Simulation summary

Task: estimate the r²SCAN result for Ra$_{3}$Pb(SO$_{4}$)$_{4}$ [No. 6].
Answer: mean Bader charge on radium atoms 1.76 e, mean Bader charge on lead atoms 1.62 e, mean Bader charge on sulfur atoms 4.06 e and mean Bader charge on oxygen atoms -1.45 e

Task: estimate the r²SCAN result for CaCo$_{5}$As$_{3}$ [No. 63].
Answer: mean Bader charge on calcium atoms 1.43 e, mean Bader charge on cobalt atoms 0.07 e and mean Bader charge on arsenic atoms -0.60 e

Q: What does r²SCAN+U give for Ag3CuRh2O6 [C2/m]?
A: The mean Bader charge on silver atoms is 0.52 e, the mean Bader charge on copper atoms is 1.31 e, the mean Bader charge on rhodium atoms is 1.45 e and the mean Bader charge on oxygen atoms is -0.96 e.

Task: estimate the r²SCAN result for Sc$_{3}$Pd$_{4}$P$_{4}$ [No. 71].
Answer: mean Bader charge on scandium atoms 1.63 e, mean Bader charge on palladium atoms -0.38 e and mean Bader charge on phosphorus atoms -0.84 e